Calculated properties

When C3HfTaV (P3m1) is calculated with PET-OMat-S (machine-learned potential), the unit cell volume is 65.35 Å³ and the number of formula units Z is 1.
We ran HSE06 on BaHfS4 (C2/c) and found that its conventional cell volume is 716.3 Å³ and its number of atoms in the cell is 24.
We ran r2SCAN+D3(BJ) on HfNbSe2Te2 (Cm) and found that its conventional cell volume (12 atoms) is 313.2 Å³.
When BiF6Ga (R-3) is calculated with r2SCAN (remark: doubtful: it relaxed to a cell whose proportions differ from the given one's by over 8%), the unit cell volume (hexagonal axes, 24 atoms) is 348.8 Å³ and the volume per atom is 14.53 Å³.
We ran PBEsol on Bi3GaSnZn (C2) and found that its volume of the unit cell (Z = 2) is 401.0 Å³.
We ran r2SCAN on Ca2O7Sn2Sr (I4/mmm) and found that its cell volume is 325.7 Å³ and its number of formula units Z is 2.
We ran PBEsol on barite (barium sulfate) and found that its conventional cell volume is 342.0 Å³ and its number of atoms in the cell is 24.
When Cr2Ni2AgAu3 (Fmmm) is calculated with BEEF-vdW, the unit-cell volume (32 atoms) is 507.6 Å³.
When NaO3Pb2Rb (R32) is calculated with HSE06, the volume of the unit cell (hexagonal axes) is 465.1 Å³ and the number of atoms in the cell is 21.
When fluorite-type copper dialuminide is calculated with PBE, the unit-cell volume (12 atoms) is 193.8 Å³.
We ran r2SCAN on Mg8Nb3O18Ta (P3) and found that its cell volume is 321.7 Å³, its number of formula units Z is 1 and its volume per atom is 10.72 Å³.
When In7Te10 (R32) is calculated with HSE06, the unit cell volume (hexagonal axes, Z = 6) is 3905 Å³ and the volume per atom is 38.28 Å³.
We ran SevenNet-l3i5 (machine-learned potential) on Mg4STe2Se (Pm) and found that its cell volume is 235.8 Å³ and its number of atoms in the cell is 8.
We ran optB86b-vdW on barium zinc fluoride (Cmc21) and found that its conventional cell volume (Z = 4) is 357.6 Å³ and its volume per atom is 14.90 Å³.
We ran PBEsol on Co4GeSi3 (R3) and found that its conventional cell volume (hexagonal axes) is 261.4 Å³ and its number of formula units Z is 3.
When BaCaNi2Si2 (P4mm) is calculated with PBEsol, the cell volume V is 131.6 Å³ and the number of formula units Z is 1.
We ran PET-OMat-S (machine-learned potential) on CoPd3 (Pm-3m) and found that its unit cell volume (4 atoms) is 57.63 Å³.
When CuGeTa4Te4 (Ibam) is calculated with PBE, the unit cell volume is 1052 Å³ and the number of atoms in the cell is 40.
We ran PBEsol on K4SSe5 (Cm) and found that its volume of the conventional unit cell is 580.5 Å³ and its number of formula units Z is 2.
We ran PBEsol+U on CrF3 (R-3c) and found that its unit-cell volume (hexagonal axes) is 274.3 Å³ and its number of formula units Z is 6.
When CuV5 (Cmmm) is calculated with r2SCAN+SOC, the unit cell volume is 155.5 Å³ and the number of formula units Z is 2.
When rhombohedral BaTiO3 (R3m) is calculated with HSE06, the cell volume V (hexagonal axes, 15 atoms) is 194.1 Å³.
We ran PBE on KLaZr2O6 (Pmm2) and found that its unit cell volume (10 atoms) is 144.6 Å³ and its volume per atom is 14.46 Å³.
When Cu2KS2 (Pnnm) is calculated with rev-vdW-DF2, the cell volume is 198.4 Å³ and the number of formula units Z is 2.